Calculated properties

When Al2Se5 [I4/m] is calculated with DFT-PBEsol, the cell volume (14 atoms) is 331.1 Å³.
When ZrTiNb2N4 [P3m1] is calculated with r2SCAN+D3(BJ)-ATM, the unit cell volume is 85.10 Å³ and the number of formula units Z is 1.
When GaAl5P6 [Cm] is calculated with PET-MAD-S 1.6 (machine-learned potential), the unit cell volume (Z = 2) is 491.5 Å³.
When RuSe2 [Pa-3] is calculated with r2SCAN+rVV10, the cell volume V (Z = 4) is 210.7 Å³.
We ran DFT-PBEsol on CrN [P-6m2] and found that its unit cell volume (2 atoms) is 15.61 Å³.
When ReO3-type WO3 is calculated with DFT-PBEsol, the volume of the unit cell (4 atoms) is 54.61 Å³ and the volume per atom is 13.65 Å³.
When HfV3S5Te3 [P3m1] is calculated with rev-vdW-DF2, the volume of the conventional unit cell is 249.8 Å³ and the number of formula units Z is 1.
We ran DFT-PBEsol on BaLaS2H [P4/nmm] and found that its unit cell volume (Z = 2) is 247.7 Å³.
We ran MACE-MPA-0 (machine-learned potential) on ScInN2 [C2/m] and found that its volume of the unit cell is 292.5 Å³, its number of formula units Z is 6 and its volume per atom is 12.19 Å³.
We ran PBEsol+D3(BJ) on ordered CdS0.5Se0.5 [P3m1] and found that its conventional cell volume is 310.3 Å³, its number of atoms in the cell is 12 and its volume per atom is 25.86 Å³.
When antiperovskite Lu3AlC is calculated with PET-OMat-S (machine-learned potential), the cell volume is 106.6 Å³ and the number of formula units Z is 1.
We ran DFT (r2SCAN) on BaAlSn3 [P-3] and found that its volume of the unit cell (Z = 6) is 987.6 Å³.
We ran DFT-PBEsol on MnCoAs [P4/nmm] and found that its unit-cell volume (6 atoms) is 75.75 Å³ and its volume per atom is 12.63 Å³.
When Pd7Al [Fm-3m] is calculated with GFN1-xTB (tight binding), the unit cell volume (32 atoms) is 493.3 Å³ and the volume per atom is 15.42 Å³.
We ran DFT (r2SCAN) on Y4IrNi3 [I4/mmm] and found that its unit-cell volume (Z = 4) is 619.4 Å³.
We ran HSE06+D3 on C5H14ClN3 [P21/c] and found that its volume of the conventional unit cell (Z = 4) is 794.8 Å³.